Simulation summary

Task: estimate the r2SCAN+rVV10 result for sodium tellurate dihydrate in C2/c.
Answer: depth of the monolayer valence band maximum below the vacuum level 5.86 eV, monolayer electron affinity 2.14 eV, layer thickness d (between outermost atomic centres) 4.02 angstrom, stacking period per layer in the parent crystal 4.47 angstrom and shortest interlayer contact distance d_min 1.70 angstrom

Task: estimate the r2SCAN+rVV10 result for MgSnGe2Cl8 in P-1.
Answer: depth of the monolayer valence band maximum below the vacuum level 6.34 eV, monolayer electron affinity 3.06 eV, layer thickness d (between outermost atomic centres) 5.61 angstrom, stacking period per layer in the parent crystal 6.64 angstrom and shortest interlayer contact distance d_min 2.92 angstrom